Calculated properties

Q: What does SevenNet-0 (machine-learned potential) give for Zn5SeTe4 (R-3m)?
A: The volume of the unit cell (hexagonal axes) is 689.1 Å³ and the number of formula units Z is 3.

Q: What does HISS give for Fe5Zn intermetallic (Cmmm) (remark: doubtful: it relaxed to a cell whose proportions differ from the given one's by over 8%)?
A: The volume of the conventional unit cell (12 atoms) is 159.4 Å³ and the volume per atom is 13.28 Å³.

Q: What does WC give for the tantalum niobium nitride TaNbN2 (Cm)?
A: The volume of the conventional unit cell (16 atoms) is 171.8 Å³.

Q: What does DFT (PBEsol) give for L12 NbRu3?
A: The unit cell volume is 57.13 Å³ and the number of atoms in the cell is 4.

Q: What does DFT (PBE) give for rutile FeF2 (P4_2/mnm)?
A: The unit cell volume (6 atoms) is 74.78 Å³.

Q: What does r2SCAN+rVV10 give for CeAgTeS (R-3m)?
A: The cell volume (hexagonal axes, Z = 6) is 651.1 Å³.

Q: What does DFT (r2SCAN) give for PdAuIn2 intermetallic (P-3m1)?
A: The volume of the unit cell is 85.00 Å³ and the number of formula units Z is 1.

Task: estimate the PBE0 result for RbAg2SbS4 (P3_221).
Answer: cell volume V 655.4 Å³, number of formula units Z 3 and volume per atom 27.31 Å³

Task: estimate the HISS+SOC result for ScPtZn intermetallic (P-62m).
Answer: volume of the conventional unit cell 156.2 Å³, number of formula units Z 3 and volume per atom 17.36 Å³

Task: estimate the DFT (LDA) result for La4SbP2S (P2/m).
Answer: volume of the conventional unit cell (Z = 1) 220.2 Å³ and volume per atom 27.53 Å³

Q: What does DFT (LDA) give for C15b ZrCu5?
A: The unit cell volume (24 atoms) is 301.9 Å³.

Task: estimate the SCAN result for the rubidium yttrium sulfide RbYS2 (P6_3/mmc).
Answer: unit cell volume (8 atoms) 217.6 Å³ and volume per atom 27.21 Å³